DFT results

## Ga₂Se₂S (Cc)
DFT (r2SCAN) results
energy above hull (E_hull): 15 meV atom⁻¹
E_coh: 3.46 eV atom⁻¹
ρ_calc: 4.56 g/cm³

## C₁₈H₁₇IO₃ (P2₁)
r²SCAN+rVV10 results
energy above hull (E_hull): 193 meV atom⁻¹
E_coh: 4.98 eV atom⁻¹
ρ_calc: 1.77 g/cm³
formation energy with SOC: -0.149 eV atom⁻¹

## CsSrCdBr₅ (C2/c)
r²SCAN+rVV10 results
energy above hull (E_hull): 79 meV atom⁻¹
E_coh: 3.20 eV atom⁻¹
ρ_calc: 3.85 g/cm³

## GeSiS₃ (P2₁/c)
r²SCAN+rVV10 results
energy above hull (E_hull): 26 meV atom⁻¹
E_coh: 4.17 eV atom⁻¹
ρ_calc: 2.82 g/cm³

## CsBiMnSe3 (Cmcm)
r²SCAN+rVV10 results
energy above hull (E_hull): 28 meV atom⁻¹
E_coh: 3.41 eV atom⁻¹
ρ_calc: 5.60 g/cm³
formation energy with SOC: -0.879 eV atom⁻¹

## In3PO4 (P63)
DFT (r2SCAN) results
energy above hull (E_hull): 51 meV atom⁻¹
E_coh: 4.39 eV atom⁻¹
ρ_calc: 5.03 g/cm³

## YO(NO₃) (Aem2)
r²SCAN+rVV10 results
energy above hull (E_hull): 34 meV atom⁻¹
E_coh: 5.29 eV atom⁻¹
ρ_calc: 3.86 g/cm³

## Ca₂MnO₃Cl (P4/nmm)
r²SCAN+U+rVV10 results
energy above hull (E_hull): 33 meV atom⁻¹
ρ_calc: 3.68 g/cm³

## PbY₂Si₂S₈ (Cc)
DFT (r2SCAN) results
energy above hull (E_hull): 0.0 meV atom⁻¹
E_coh: 4.79 eV atom⁻¹
ρ_calc: 3.89 g/cm³
formation energy with SOC: -1.383 eV atom⁻¹
measured: PbY2Si2S8 (R-3c): density 3.944 g/cm³ (X-ray density)

## Na₂Li₂PbO₄ (C2/m)
DFT (r2SCAN) results
energy above hull (E_hull): 28 meV atom⁻¹
E_coh: 3.79 eV atom⁻¹
ρ_calc: 4.87 g/cm³
formation energy with SOC: -1.603 eV atom⁻¹

## Ba₂LuO₃Br (P4/nmm)
DFT (r2SCAN) results
energy above hull (E_hull): 0.0 meV atom⁻¹
E_coh: 5.79 eV atom⁻¹
ρ_calc: 6.61 g/cm³

## K₃Ac₂InS₆ (C2/m)
r²SCAN+rVV10 results
energy above hull (E_hull): 60 meV atom⁻¹
E_coh: 4.42 eV atom⁻¹
ρ_calc: 4.27 g/cm³
formation energy with SOC: -1.787 eV atom⁻¹

## Hg₂BeTe₃ (Cmc2₁)
r²SCAN+rVV10 results
energy above hull (E_hull): 13 meV atom⁻¹
E_coh: 2.40 eV atom⁻¹
ρ_calc: 7.36 g/cm³
formation energy with SOC: -0.256 eV atom⁻¹

## AgCuO₂ (P6₃/mmc)
r²SCAN+U results
energy above hull (E_hull): 25 meV atom⁻¹
ρ_calc: 7.21 g/cm³

## LiGaHfBr₆ (P3̄1c)
r²SCAN+rVV10 results
energy above hull (E_hull): 42 meV atom⁻¹
E_coh: 3.62 eV atom⁻¹
ρ_calc: 4.60 g/cm³
formation energy with SOC: -1.368 eV atom⁻¹

## K₂SrAsS₄ (P1)
r²SCAN+rVV10 results
energy above hull (E_hull): 73 meV atom⁻¹
E_coh: 3.67 eV atom⁻¹
ρ_calc: 2.72 g/cm³

## Ba₃(PSe₄)(PO₄) (P1̄)
DFT (r2SCAN) results
energy above hull (E_hull): 0.0 meV atom⁻¹
E_coh: 4.87 eV atom⁻¹
ρ_calc: 4.72 g/cm³

## MnF₄ (P2₁/c)
r²SCAN+U+rVV10 results
energy above hull (E_hull): 17 meV atom⁻¹
ρ_calc: 3.72 g/cm³

## CsAmPS₄ (P2₁/m)
r²SCAN+rVV10 results
energy above hull (E_hull): 25 meV atom⁻¹
E_coh: 4.06 eV atom⁻¹
ρ_calc: 4.78 g/cm³
formation energy with SOC: -1.287 eV atom⁻¹

## LiVFeSi (F4̄3m)
DFT (r2SCAN) results
energy above hull (E_hull): 47 meV atom⁻¹
E_coh: 4.22 eV atom⁻¹
ρ_calc: 5.41 g/cm³

## Li₃ScBr₆ (C2)
r²SCAN+rVV10 results
energy above hull (E_hull): 3 meV atom⁻¹
E_coh: 3.62 eV atom⁻¹
ρ_calc: 3.74 g/cm³

## AlNbO4 (Pnc2)
DFT (r2SCAN) results
energy above hull (E_hull): 40 meV atom⁻¹
E_coh: 6.62 eV atom⁻¹
ρ_calc: 5.04 g/cm³

## NaBaP3O9·3H2O (P-1)
DFT (r2SCAN) results
energy above hull (E_hull): 35 meV atom⁻¹
E_coh: 4.67 eV atom⁻¹
ρ_calc: 2.75 g/cm³
measured: density 2.771 g/cm³ (single crystal, X-ray density)

## AgBi2CuO2Se2 (P-4m2)
DFT (r2SCAN) results
energy above hull (E_hull): 27 meV atom⁻¹
E_coh: 3.45 eV atom⁻¹
ρ_calc: 8.86 g/cm³
formation energy with SOC: -0.582 eV atom⁻¹

## Gd₂Mo₃O₁₂ (P4̄2₁m)
DFT (r2SCAN) results
energy above hull (E_hull): 10 meV atom⁻¹
E_coh: 6.16 eV atom⁻¹
ρ_calc: 4.47 g/cm³
measured: Gd2Mo3O12 (phase not stated): density 4.58 g/cm³ (single crystal)

## Ra3Sc4O9 (R-3m)
DFT (r2SCAN) results
energy above hull (E_hull): 0.0 meV atom⁻¹
E_coh: 6.32 eV atom⁻¹
ρ_calc: 7.00 g/cm³
formation energy with SOC: -3.444 eV atom⁻¹

## TlGaF₄ (C2/c)
DFT (r2SCAN) results
energy above hull (E_hull): 0.0 meV atom⁻¹
E_coh: 4.04 eV atom⁻¹
ρ_calc: 6.70 g/cm³
formation energy with SOC: -2.603 eV atom⁻¹

## K₂TlSbI₆ (R3)
r²SCAN+rVV10 results
energy above hull (E_hull): 45 meV atom⁻¹
E_coh: 2.51 eV atom⁻¹
ρ_calc: 4.28 g/cm³
formation energy with SOC: -0.907 eV atom⁻¹

## C₆H₂₂Cl₇N₄Rh (C2/c)
r²SCAN+rVV10 results
energy above hull (E_hull): 85 meV atom⁻¹
E_coh: 3.78 eV atom⁻¹
ρ_calc: 1.98 g/cm³

## Cs₂PuO₂(OH)₂ (P1̄)
DFT (r2SCAN) results
energy above hull (E_hull): 93 meV atom⁻¹
E_coh: 4.33 eV atom⁻¹
ρ_calc: 5.98 g/cm³
formation energy with SOC: -2.050 eV atom⁻¹

## RbK₂Hg₂Br₇ (I4/mmm)
r²SCAN+rVV10 results
energy above hull (E_hull): 58 meV atom⁻¹
E_coh: 2.44 eV atom⁻¹
ρ_calc: 4.53 g/cm³
formation energy with SOC: -1.224 eV atom⁻¹

## LiCa₂InO₄ (P2/m)
DFT (r2SCAN) results
energy above hull (E_hull): 57 meV atom⁻¹
E_coh: 4.97 eV atom⁻¹
ρ_calc: 4.50 g/cm³